Computed values

Formula; Space group; measured; Theory; Result
V₄GaPb; No. 123; -; HSE06; "C33 247.2 GPa; C44 105.0 GPa; νH 0.271; speed of sound (longitudinal, polycrystalline) 5.599 km/s; polycrystalline shear wave velocity 3.136 km/s; θD from elastic constants 422.0 K"
LaPdGa₂Al₄; No. 123; -; PBEsol; "C33 160.7 GPa; C44 62.30 GPa; νH 0.263; speed of sound (longitudinal, polycrystalline) 5.513 km/s; polycrystalline shear wave velocity 3.128 km/s; θD from elastic constants 391.1 K"
ilmenite FeTiO3; R-3; -; AM05; "C33 268 GPa; C44 50.3 GPa; C66 77.3 GPa"
YGG (yttrium gallium garnet); -; C44 95.52 GPa (garnet, single crystal); MS2; "C33 277 GPa; C44 89.2 GPa; C66 89.2 GPa"
Cu₂ZnTiS₄; No. 82; -; r2SCAN; "C33 107.0 GPa; C44 31.79 GPa; νH 0.366; speed of sound (longitudinal, polycrystalline) 5.363 km/s; polycrystalline shear wave velocity 2.465 km/s; θD from elastic constants 310.8 K"
KLaCs₂I₆; No. 146; -; PBEsol; "C33 6.92 GPa; C44 3.68 GPa; νH 0.367; speed of sound (longitudinal, polycrystalline) 1.740 km/s; polycrystalline shear wave velocity 0.796 km/s; θD from elastic constants 71.95 K"
CaPtSiN; No. 129; -; PBEsol; "C33 258.9 GPa; C44 55.29 GPa; νH 0.300; speed of sound (longitudinal, polycrystalline) 5.443 km/s; polycrystalline shear wave velocity 2.910 km/s; θD from elastic constants 386.2 K"
body-centered cubic molybdenum; -; C44 106.8 GPa (bcc, single crystal, 298 K, adiabatic); PBE+D3; "C33 496 GPa; C44 111 GPa; C66 111 GPa"